Calculated properties

compound	symmetry	method	result
trigonal ZrWNbC₃	#156	r²SCAN	unit cell volume (6 atoms) 68.71 Å³; volume per atom 11.45 Å³
orthorhombic LiB₃O₅	#33	HSE06	conventional cell volume 263.9 Å³; number of atoms in the cell 36; volume per atom 7.330 Å³